Within r2SCAN with HSE06 band edges, F substituting for O (F_O) in In3GaO6 (R-3) (site 18f at 0.02 0.2 0.4, in the growth that favours it most) is found to have a midgap formation energy of -1.47 eV.
Within r2SCAN+rVV10 with HSE06 band edges, N substituting for Te (N_Te) in AgMg2AlTe4 (I-42m) (in the growth that favours it most) is found to have a midgap formation energy of 2.90 eV.
Ca substituting for Dy (Ca_Dy) in monoclinic dysprosium oxide (C2/m) (site 4i at 0.47 0 0.19, in the growth that favours it most) was studied in r2SCAN with HSE06 band edges, where its midgap formation energy equals -0.37 eV.
P substituting for Si (P_Si) in zinc silicate-III (Pnma) (in the growth that favours it most) was studied in r2SCAN with HSE06 band edges, where its midgap formation energy equals -1.02 eV.
Within r2SCAN with HSE06 band edges, Ge on B's site in SmBO3 (P-1) (site 2i at 0.02 0.79 0.24, in the growth that favours it most) (remark: further charges may be stable) is found to have a midgap formation energy of 1.21 eV.
A Mg-on-Zn antisite (Mg_Zn) in MgZn3S4 (I-42m) (site 4d at 0 0.5 0.25, in the growth that favours it most) was studied in r2SCAN with HSE06 band edges, where its midgap formation energy equals 0.07 eV.
Al on Si's site in MgSiAsP (Cc) (in the growth that favours it most) was studied in r2SCAN with HSE06 band edges, where its midgap formation energy equals 0.60 eV.
A Sc-on-In antisite (Sc_In) in ScInO3 (R-3) (in the growth that favours it most) was studied in r2SCAN with HSE06 band edges, where its midgap formation energy equals 0.05 eV.